formula	symmetry	theory	result
SrRu(PO4)2	C2/m	r2SCAN	rigidity modulus 46.5 GPa; Young modulus 116 GPa; negative ratio of transverse to axial strain 0.25; mass density 4.08 g/cc; inverse volume compressibility 68.3 GPa; Ranganathan–Ostoja-Starzewski anisotropy index 0.98
lanthanum silver oxide LaAg2O4	C2/c	r2SCAN	rigidity modulus 43 GPa; Young modulus 116 GPa
Zn2Cr7Se3S6	P-31m	r2SCAN+U	rigidity modulus 44 GPa; Young modulus 113 GPa
Hf-Co-Al compound Hf2Co3Al	P63/mmc	r2SCAN	rigidity modulus 74.0 GPa; Young modulus 192 GPa; negative ratio of transverse to axial strain 0.30; mass density 11.2 g/cc; inverse volume compressibility 156 GPa
lanthanum titanium oxide La4Ti3O12	R-3	r2SCAN	rigidity modulus 78 GPa; Young modulus 202 GPa
Yb-Cu-Al compound YbCuAl2	R-3m	r2SCAN	rigidity modulus 57.2 GPa; Young modulus 140 GPa; negative ratio of transverse to axial strain 0.22; mass density 6.81 g/cc; inverse volume compressibility 84.0 GPa; Ranganathan–Ostoja-Starzewski anisotropy index 0.03
Sn3Sb8	R-3m	r2SCAN+rVV10	rigidity modulus 27.7 GPa; Young modulus 68.1 GPa; negative ratio of transverse to axial strain 0.23; mass density 6.77 g/cc; inverse volume compressibility 40.7 GPa; Ranganathan–Ostoja-Starzewski anisotropy index 2.4
C10H11CrNO2	P21/m	r2SCAN+rVV10	rigidity modulus 5.4 GPa; Young modulus 14.1 GPa; negative ratio of transverse to axial strain 0.31; mass density 1.56 g/cc; inverse volume compressibility 12.3 GPa; Ranganathan–Ostoja-Starzewski anisotropy index 0.61
Ba2Mg2B2TeO10	Cmce	r2SCAN	rigidity modulus 45.4 GPa; Young modulus 120 GPa; negative ratio of transverse to axial strain 0.32; mass density 5.04 g/cc; inverse volume compressibility 108 GPa; Ranganathan–Ostoja-Starzewski anisotropy index 2.6
AgIn3Sn2Se8	R3m	r2SCAN+rVV10	rigidity modulus 7.4 GPa; Young modulus 21.2 GPa; negative ratio of transverse to axial strain 0.43; mass density 5.81 g/cc; inverse volume compressibility 52.6 GPa; Ranganathan–Ostoja-Starzewski anisotropy index 5.6
Sr6MgZn	I4/mmm	r2SCAN	rigidity modulus 9.9 GPa; Young modulus 24.5 GPa; negative ratio of transverse to axial strain 0.24; mass density 2.88 g/cc; inverse volume compressibility 15.7 GPa; Ranganathan–Ostoja-Starzewski anisotropy index 0.17
Ni-Cu compound Ni3Cu	P63/mmc	r2SCAN	rigidity modulus 83 GPa; Young modulus 219 GPa
La2Ir3Ge5	Ibam	r2SCAN	rigidity modulus 65.1 GPa; Young modulus 169 GPa; negative ratio of transverse to axial strain 0.30; mass density 10.7 g/cc; inverse volume compressibility 140 GPa; Ranganathan–Ostoja-Starzewski anisotropy index 0.16
In4Se3S	Cm	r2SCAN+rVV10	rigidity modulus 16 GPa; Young modulus 40 GPa
KBBr3	P21/c	r2SCAN	rigidity modulus 6 GPa; Young modulus 15 GPa
Cs2Re2S5	R-3c	r2SCAN+rVV10	rigidity modulus 15 GPa; Young modulus 37 GPa
Sr2Mg(BO3)2	C2/m	r2SCAN	rigidity modulus 55.5 GPa; Young modulus 142 GPa; negative ratio of transverse to axial strain 0.28; mass density 4.23 g/cc; inverse volume compressibility 102 GPa; Ranganathan–Ostoja-Starzewski anisotropy index 2.2
C17H12BrNO	P-1	r2SCAN+rVV10	rigidity modulus 6.4 GPa; Young modulus 16.4 GPa; negative ratio of transverse to axial strain 0.29; mass density 1.69 g/cc; inverse volume compressibility 12.2 GPa; Ranganathan–Ostoja-Starzewski anisotropy index 2.7
palladium telluride Pd5Te4	Pmm2	r2SCAN	rigidity modulus 14 GPa; Young modulus 38 GPa
yttrium manganese rhodium germanide YMnRhGe2	I-4m2	r2SCAN	rigidity modulus 65.1 GPa; Young modulus 165 GPa; negative ratio of transverse to axial strain 0.27; mass density 7.43 g/cc; inverse volume compressibility 121 GPa; Ranganathan–Ostoja-Starzewski anisotropy index 0.04
Dy3NiSi2	Pnma	r2SCAN	rigidity modulus 50.8 GPa; Young modulus 127 GPa; negative ratio of transverse to axial strain 0.25; mass density 7.72 g/cc; inverse volume compressibility 83.8 GPa; Ranganathan–Ostoja-Starzewski anisotropy index 0.44
Sc-Cu-Ga compound Sc8CuGa2	C2/m	r2SCAN	rigidity modulus 32.1 GPa; Young modulus 83.2 GPa; negative ratio of transverse to axial strain 0.30; mass density 3.99 g/cc; inverse volume compressibility 66.8 GPa; Ranganathan–Ostoja-Starzewski anisotropy index 1.4
C27H18Br2	C2	r2SCAN+rVV10	rigidity modulus 3.7 GPa; Young modulus 9.9 GPa; negative ratio of transverse to axial strain 0.33; mass density 1.56 g/cc; inverse volume compressibility 9.3 GPa; Ranganathan–Ostoja-Starzewski anisotropy index 2.4
La4Sb2O	I4/mmm	r2SCAN+rVV10	rigidity modulus 32.3 GPa; Young modulus 84.0 GPa; negative ratio of transverse to axial strain 0.30; mass density 6.72 g/cc; inverse volume compressibility 68.4 GPa; Ranganathan–Ostoja-Starzewski anisotropy index 0.52